First-principles data

| Compound | Space group | Functional | Remark | Result |
|---|---|---|---|---|
| Ag₃CsS₂ | No. 12 | HSE06+SOC | - | undoped conductivity over relaxation time (best conducting, 900 K) 0.0031 ×10¹⁸ per Ω m s; undoped conductivity over relaxation time (second, 900 K) 0.0020 ×10¹⁸ per Ω m s; undoped conductivity over relaxation time (third, 900 K) 0.0019 ×10¹⁸ per Ω m s |
| AlAgSiTe₄ | No. 82 | r²SCAN+SOC | - | undoped conductivity over relaxation time (600 K) 3.6e-05 ×10¹⁸ per Ω m s; undoped conductivity over relaxation time (900 K) 0.0034 ×10¹⁸ per Ω m s |
| ZnPd₅Se | No. 123 | r²SCAN+SOC | The undoped crystal's own electrons and holes change the coefficient by 10 μV/K or more up to 10²¹ per cm³ at 300 K, up to 10²¹ at 600 K and up to 10²¹ at 900 K, and the second set's often at heavier doping and lower temperature too. Those values hang on the overlap, and on giving electrons and holes the same relaxation time. r2SCAN can close a real gap. HSE06 gives these bands no gap | undoped conductivity over relaxation time (a, 300 K) 130 ×10¹⁸ per Ω m s; undoped conductivity over relaxation time (a, 600 K) 130 ×10¹⁸ per Ω m s; undoped conductivity over relaxation time (a, 900 K) 140 ×10¹⁸ per Ω m s; undoped conductivity over relaxation time (c, 300 K) 250 ×10¹⁸ per Ω m s; undoped conductivity over relaxation time (c, 600 K) 250 ×10¹⁸ per Ω m s; undoped conductivity over relaxation time (c, 900 K) 240 ×10¹⁸ per Ω m s |
| Ag₆Te₂Se | No. 12 | HSE06+SOC | - | undoped conductivity over relaxation time (third, 300 K) 0.18 ×10¹⁸ per Ω m s; undoped conductivity over relaxation time (third, 600 K) 0.68 ×10¹⁸ per Ω m s; undoped conductivity over relaxation time (third, 900 K) 1.5 ×10¹⁸ per Ω m s |
| stannite GaZn₂CuSe₄ | - | r²SCAN+SOC | The undoped crystal's own electrons and holes change the coefficient by 10 μV/K or more up to 10¹⁸ per cm³ at 900 K, and the second set's often at heavier doping and lower temperature too. Those values hang on the gap, and on giving electrons and holes the same relaxation time. r2SCAN usually makes a gap too narrow. HSE06 gives these bands a gap of 1.73 eV | undoped conductivity over relaxation time (600 K) 0.00026 ×10¹⁸ per Ω m s; undoped conductivity over relaxation time (900 K) 0.014 ×10¹⁸ per Ω m s |
| SnZnAsP | No. 160 | HSE06+SOC | - | undoped conductivity over relaxation time (a, 300 K) 1.6e-05 ×10¹⁸ per Ω m s; undoped conductivity over relaxation time (a, 600 K) 0.013 ×10¹⁸ per Ω m s; undoped conductivity over relaxation time (a, 900 K) 0.17 ×10¹⁸ per Ω m s; undoped conductivity over relaxation time (c, 300 K) 1e-05 ×10¹⁸ per Ω m s; undoped conductivity over relaxation time (c, 600 K) 0.0084 ×10¹⁸ per Ω m s; undoped conductivity over relaxation time (c, 900 K) 0.11 ×10¹⁸ per Ω m s |
| YB₄ | No. 127 | r²SCAN+SOC | The undoped crystal's own electrons and holes change the coefficient by 10 μV/K or more up to 10²¹ per cm³ at 300 K, up to 10²¹ at 600 K and up to 10²¹ at 900 K, and the second set's often at heavier doping and lower temperature too. Those values hang on the overlap, and on giving electrons and holes the same relaxation time. r2SCAN can close a real gap. HSE06 gives these bands no gap | undoped conductivity over relaxation time (a, 300 K) 170 ×10¹⁸ per Ω m s; undoped conductivity over relaxation time (a, 600 K) 170 ×10¹⁸ per Ω m s; undoped conductivity over relaxation time (a, 900 K) 170 ×10¹⁸ per Ω m s; undoped conductivity over relaxation time (c, 300 K) 360 ×10¹⁸ per Ω m s; undoped conductivity over relaxation time (c, 600 K) 360 ×10¹⁸ per Ω m s; undoped conductivity over relaxation time (c, 900 K) 370 ×10¹⁸ per Ω m s |
| SnCu₂O₃ | No. 44 | r²SCAN+SOC | The undoped crystal's own electrons and holes change the coefficient by 10 μV/K or more up to 10²¹ per cm³ at 300 K, up to 10²¹ at 600 K and up to 10²¹ at 900 K, and the second set's often at heavier doping and lower temperature too. Those values, of which some even have their sign reversed, hang on the overlap, and on giving electrons and holes the same relaxation time. r2SCAN can close a real gap. HSE06 gives these bands no gap | undoped conductivity over relaxation time (300 K) 15 ×10¹⁸ per Ω m s; undoped conductivity over relaxation time (600 K) 20 ×10¹⁸ per Ω m s; undoped conductivity over relaxation time (900 K) 26 ×10¹⁸ per Ω m s |
| ZnInAsSe | R3m | r²SCAN+SOC | The undoped crystal's own electrons and holes change the coefficient by 10 μV/K or more up to 10¹⁹ per cm³ at 900 K, and the second set's often at heavier doping and lower temperature too. Those values hang on the gap, and on giving electrons and holes the same relaxation time. r2SCAN usually makes a gap too narrow. HSE06 gives these bands a gap of 0.90 eV | undoped conductivity over relaxation time (a, 300 K) 2.4e-05 ×10¹⁸ per Ω m s; undoped conductivity over relaxation time (a, 600 K) 0.014 ×10¹⁸ per Ω m s; undoped conductivity over relaxation time (a, 900 K) 0.15 ×10¹⁸ per Ω m s; undoped conductivity over relaxation time (c, 300 K) 1.4e-05 ×10¹⁸ per Ω m s; undoped conductivity over relaxation time (c, 600 K) 0.0092 ×10¹⁸ per Ω m s; undoped conductivity over relaxation time (c, 900 K) 0.11 ×10¹⁸ per Ω m s |
| gamma-GaSe | No. 160 | r²SCAN+SOC | - | undoped conductivity over relaxation time (a, 900 K) 0.00087 ×10¹⁸ per Ω m s |
| AlRhFeTi | No. 216 | r²SCAN+SOC | The undoped crystal's own electrons and holes change the coefficient by 10 μV/K or more up to 10¹⁹ per cm³ at 600 K and up to 10²⁰ at 900 K, and the second set's often at heavier doping and lower temperature too. Those values hang on the gap, and on giving electrons and holes the same relaxation time. HSE06 gives these bands a gap of 1.28 eV | undoped conductivity over relaxation time (300 K) 0.0069 ×10¹⁸ per Ω m s; undoped conductivity over relaxation time (600 K) 0.63 ×10¹⁸ per Ω m s; undoped conductivity over relaxation time (900 K) 3.3 ×10¹⁸ per Ω m s |
| IrAsS | No. 29 | r²SCAN+SOC | - | undoped conductivity over relaxation time (900 K) 0.00046 ×10¹⁸ per Ω m s |
| Ag₂CaSiTe₄ | No. 121 | r²SCAN+SOC | - | undoped conductivity over relaxation time (900 K) 0.00087 ×10¹⁸ per Ω m s |
| TmAgTe2 | P-421m | DFT-HSE06 | - | undoped conductivity over relaxation time (a, 900 K) 0.00078 ×10¹⁸ per Ω m s; undoped conductivity over relaxation time (c, 900 K) 0.0015 ×10¹⁸ per Ω m s |
| 1T-ZrS₂ | - | HSE06+SOC | - | undoped conductivity over relaxation time (a, 900 K) 0.00064 ×10¹⁸ per Ω m s; undoped conductivity over relaxation time (c, 900 K) 0.00069 ×10¹⁸ per Ω m s |
| Pt₂BaS₃ | No. 92 | r²SCAN+SOC | The undoped crystal's own electrons and holes change the coefficient by 10 μV/K or more up to 10¹⁸ per cm³ at 900 K, and the second set's often at heavier doping and lower temperature too. Those values hang on the gap, and on giving electrons and holes the same relaxation time. r2SCAN usually makes a gap too narrow | undoped conductivity over relaxation time (600 K) 6.5e-05 ×10¹⁸ per Ω m s; undoped conductivity over relaxation time (900 K) 0.0062 ×10¹⁸ per Ω m s |
| CdIn4As4Se | R3m | r²SCAN+SOC | The undoped crystal's own electrons and holes change the coefficient by 10 μV/K or more up to 10¹⁸ per cm³ at 300 K, up to 10¹⁹ at 600 K and up to 10²⁰ at 900 K, and the second set's often at heavier doping and lower temperature too. Those values, of which some even have their sign reversed, hang on the gap, and on giving electrons and holes the same relaxation time. r2SCAN usually makes a gap too narrow. HSE06 gives these bands a gap of 0.35 eV | undoped conductivity over relaxation time (300 K) 0.17 ×10¹⁸ per Ω m s; undoped conductivity over relaxation time (600 K) 0.69 ×10¹⁸ per Ω m s; undoped conductivity over relaxation time (900 K) 1.5 ×10¹⁸ per Ω m s |
| Na3NpO4(OH)2 | Fdd2 | r²SCAN+SOC | The undoped crystal's own electrons and holes change the coefficient by 10 μV/K or more up to 10¹⁸ per cm³ at 900 K, and the second set's often at heavier doping and lower temperature too. Those values hang on the gap, and on giving electrons and holes the same relaxation time. r2SCAN usually makes a gap too narrow. HSE06 gives these bands a gap of 3.14 eV; The holes are so heavy that they may hop rather than move in bands, which the calculation assumes | undoped conductivity over relaxation time (900 K) 0.00093 ×10¹⁸ per Ω m s |
| rhombohedral Bi | R-3m | HSE06+SOC | - | undoped conductivity over relaxation time (a, 300 K) 6.0 ×10¹⁸ per Ω m s; undoped conductivity over relaxation time (a, 600 K) 12 ×10¹⁸ per Ω m s; undoped conductivity over relaxation time (a, 900 K) 21 ×10¹⁸ per Ω m s; undoped conductivity over relaxation time (c, 300 K) 4.4 ×10¹⁸ per Ω m s; undoped conductivity over relaxation time (c, 600 K) 7.9 ×10¹⁸ per Ω m s; undoped conductivity over relaxation time (c, 900 K) 14 ×10¹⁸ per Ω m s |
| In₃Y₂LaTe₆ | No. 12 | HSE06+SOC | - | undoped conductivity over relaxation time (300 K) 0.0098 ×10¹⁸ per Ω m s; undoped conductivity over relaxation time (600 K) 0.38 ×10¹⁸ per Ω m s; undoped conductivity over relaxation time (900 K) 1.5 ×10¹⁸ per Ω m s |
| PdPrP | No. 194 | DFT-HSE06 | - | undoped conductivity over relaxation time (300 K) 140 ×10¹⁸ per Ω m s; undoped conductivity over relaxation time (600 K) 140 ×10¹⁸ per Ω m s; undoped conductivity over relaxation time (900 K) 140 ×10¹⁸ per Ω m s |
| RhSeF | No. 156 | r²SCAN+SOC | The undoped crystal's own electrons and holes change the coefficient by 10 μV/K or more up to 10¹⁸ per cm³ at 900 K, and the second set's often at heavier doping and lower temperature too. Those values hang on the gap, and on giving electrons and holes the same relaxation time. r2SCAN usually makes a gap too narrow. HSE06 gives these bands a gap of 1.67 eV | undoped conductivity over relaxation time (600 K) 0.00041 ×10¹⁸ per Ω m s; undoped conductivity over relaxation time (900 K) 0.018 ×10¹⁸ per Ω m s |
| Zn2In2S5 | P63mc | HSE06+SOC | - | undoped conductivity over relaxation time (a, 600 K) 0.0013 ×10¹⁸ per Ω m s; undoped conductivity over relaxation time (a, 900 K) 0.033 ×10¹⁸ per Ω m s |
| WMo2Te2Se4 | P3m1 | r²SCAN+SOC | The undoped crystal's own electrons and holes change the coefficient by 10 μV/K or more up to 10¹⁹ per cm³ at 600 K and up to 10²⁰ at 900 K, and the second set's often at heavier doping and lower temperature too. Those values, of which some even have their sign reversed, hang on the gap, and on giving electrons and holes the same relaxation time. r2SCAN usually makes a gap too narrow. HSE06 gives these bands a gap of 0.69 eV | undoped conductivity over relaxation time (a, 300 K) 0.00010 ×10¹⁸ per Ω m s; undoped conductivity over relaxation time (a, 600 K) 0.055 ×10¹⁸ per Ω m s; undoped conductivity over relaxation time (a, 900 K) 0.52 ×10¹⁸ per Ω m s |
| In₃ScY₂Te₆ | No. 12 | HSE06+SOC | - | undoped conductivity over relaxation time (third, 300 K) 1.3 ×10¹⁸ per Ω m s; undoped conductivity over relaxation time (third, 600 K) 3.4 ×10¹⁸ per Ω m s; undoped conductivity over relaxation time (third, 900 K) 5.9 ×10¹⁸ per Ω m s |
| AuSr₂N | No. 63 | r²SCAN+SOC | The undoped crystal's own electrons and holes change the coefficient by 10 μV/K or more up to 10²⁰ per cm³ at 300 K, up to 10²⁰ at 600 K and up to 10²¹ at 900 K, and the second set's often at heavier doping and lower temperature too. Those values, of which some even have their sign reversed, hang on the gap, and on giving electrons and holes the same relaxation time. r2SCAN can close a real gap | undoped conductivity over relaxation time (300 K) 5.5 ×10¹⁸ per Ω m s; undoped conductivity over relaxation time (600 K) 15 ×10¹⁸ per Ω m s; undoped conductivity over relaxation time (900 K) 23 ×10¹⁸ per Ω m s |
| Ca₃Si₂P₄ | No. 14 | HSE06+SOC | - | undoped conductivity over relaxation time (best conducting, 900 K) 0.00083 ×10¹⁸ per Ω m s; undoped conductivity over relaxation time (second, 900 K) 0.00058 ×10¹⁸ per Ω m s; undoped conductivity over relaxation time (third, 900 K) 0.00045 ×10¹⁸ per Ω m s |
| SbSiTe₃ | No. 148 | HSE06+SOC | - | undoped conductivity over relaxation time (a, 600 K) 0.0067 ×10¹⁸ per Ω m s; undoped conductivity over relaxation time (a, 900 K) 0.11 ×10¹⁸ per Ω m s; undoped conductivity over relaxation time (c, 600 K) 0.0029 ×10¹⁸ per Ω m s; undoped conductivity over relaxation time (c, 900 K) 0.052 ×10¹⁸ per Ω m s |
| monoclinic ZnAs₂ | - | r²SCAN+SOC | The undoped crystal's own electrons and holes change the coefficient by 10 μV/K or more up to 10¹⁸ per cm³ at 600 K and up to 10¹⁹ at 900 K, and the second set's often at heavier doping and lower temperature too. Those values hang on the gap, and on giving electrons and holes the same relaxation time. r2SCAN usually makes a gap too narrow. HSE06 gives these bands a gap of 0.91 eV | undoped conductivity over relaxation time (best conducting, 300 K) 0.00016 ×10¹⁸ per Ω m s; undoped conductivity over relaxation time (best conducting, 600 K) 0.062 ×10¹⁸ per Ω m s; undoped conductivity over relaxation time (best conducting, 900 K) 0.62 ×10¹⁸ per Ω m s; undoped conductivity over relaxation time (second, 300 K) 5.5e-05 ×10¹⁸ per Ω m s; undoped conductivity over relaxation time (second, 600 K) 0.019 ×10¹⁸ per Ω m s; undoped conductivity over relaxation time (second, 900 K) 0.16 ×10¹⁸ per Ω m s |
| Pd₄Zr₃As₄ | No. 6 | HSE06+SOC | - | undoped conductivity over relaxation time (best conducting, 300 K) 34 ×10¹⁸ per Ω m s; undoped conductivity over relaxation time (best conducting, 600 K) 35 ×10¹⁸ per Ω m s; undoped conductivity over relaxation time (best conducting, 900 K) 37 ×10¹⁸ per Ω m s; undoped conductivity over relaxation time (second, 300 K) 33 ×10¹⁸ per Ω m s; undoped conductivity over relaxation time (second, 600 K) 34 ×10¹⁸ per Ω m s; undoped conductivity over relaxation time (second, 900 K) 35 ×10¹⁸ per Ω m s |
| RuAsP | No. 31 | HSE06+SOC | - | undoped conductivity over relaxation time (a, 600 K) 0.00062 ×10¹⁸ per Ω m s; undoped conductivity over relaxation time (a, 900 K) 0.030 ×10¹⁸ per Ω m s; undoped conductivity over relaxation time (b, 600 K) 0.00061 ×10¹⁸ per Ω m s; undoped conductivity over relaxation time (b, 900 K) 0.029 ×10¹⁸ per Ω m s; undoped conductivity over relaxation time (c, 600 K) 0.00052 ×10¹⁸ per Ω m s; undoped conductivity over relaxation time (c, 900 K) 0.025 ×10¹⁸ per Ω m s |
| PrKTe₂ | No. 166 | r²SCAN+SOC | - | undoped conductivity over relaxation time (600 K) 3e-05 ×10¹⁸ per Ω m s; undoped conductivity over relaxation time (900 K) 0.0033 ×10¹⁸ per Ω m s |